DFT results

When LiBe$_{2}$AlGe$_{4}$S$_{8}$Cl$_{8}$ in P1 is calculated with r2SCAN, the cell volume V (48 atoms) is 1267 Å³ and the volume per atom is 26.40 Å³.
We ran HSE06 on Pb$_{2}$MnSi$_{2}$O$_{7}$Br in P4bm and found that its cell volume V (26 atoms) is 396.5 Å³.
We ran HSE12 on intermetallic La$_{2}$ZnCd$_{2}$Ga$_{2}$ in Cm and found that its cell volume V is 334.5 Å³ and its number of atoms in the cell is 14.
We ran PBEsol on intermetallic MnNbGa$_{2}$ in Pmn2$_{1}$ (remark: not the ground state) and found that its cell volume V is 116.2 Å³ and its number of formula units Z is 2.
When SrPtBr$_{6}$ (strontium platinum bromide) in R$\bar{3}$m is calculated with rVV10, the cell volume V (hexagonal axes, Z = 3) is 788.1 Å³.
When HfZrTiN$_{3}$ (hafnium zirconium titanium nitride) in Imm2 is calculated with SevenNet-0 (machine-learned potential), the cell volume V (Z = 2) is 135.6 Å³.
We ran r²SCAN+rVV10 on intermetallic Ba$_{4}$AuGaSn$_{2}$ in Amm2 and found that its cell volume V (16 atoms) is 586.6 Å³.
We ran r²SCAN+rVV10 on Cs$_{2}$SiPo$_{3}$ in C2/m and found that its cell volume V (24 atoms) is 1089 Å³.
We ran r2SCAN on Bi2Sn2O7 in P41212 and found that its cell volume V is 609.4 Å³ and its number of atoms in the cell is 44.
We ran r2SCAN on BaThRe$_{4}$Si$_{4}$C$_{2}$ in P4/mmm and found that its cell volume V (Z = 1) is 194.5 Å³.
When CsK$_{3}$S$_{2}$ (cesium potassium sulfide) in P$\bar{4}$m2 is calculated with HSE06, the cell volume V (6 atoms) is 223.1 Å³.
When wurtzite-stannite Cu$_{2}$MgSiS$_{4}$ is calculated with r2SCAN, the cell volume V (16 atoms) is 298.1 Å³.
We ran LDA on Ag2GaVTe4 in I-4 and found that its cell volume V (16 atoms) is 458.4 Å³.
We ran PBEsol on KS (potassium sulfide) in P6$_{3}$/mmc and found that its cell volume V is 233.4 Å³ and its number of atoms in the cell is 8.
We ran r2SCAN on α-NaFeO2-type SrHfN2 in R-3m and found that its cell volume V (hexagonal axes) is 170.9 Å³, its number of atoms in the cell is 12 and its volume per atom is 14.24 Å³.
When RhCuAl4 in C2/m is calculated with LDA, the cell volume V is 164.2 Å³ and the number of formula units Z is 2.